r2SCAN+rVV10 predicts that C3H6ClN3O4 [Cmc2_1] has an electron effective mass of 5.10 m0.
r2SCAN+rVV10 gives thionyl fluoride [P2_1/c] an electron effective mass of 7.00 m0.
DFT-PBEsol gives C4CaHgN4S4 [I-4] an electron effective mass of 1.66 m0.
r2SCAN+rVV10 predicts that LaScSe6Y2 [R3] has an electron effective mass of 1.70 m0.
DFT-r2SCAN gives Nb2O12Sm5 [C2/m] an electron effective mass of 5.00 m0.
MVS gives Na3SeTaTe3 [R3m] an electron effective mass of 1.04 m0.
DFT-r2SCAN predicts that Ag2Al2SSe3 [C2] has an electron effective mass of 0.18 m0.
r2SCAN+rVV10 gives C14H9Cl3N2OS [P-1] an electron effective mass of 16.00 m0.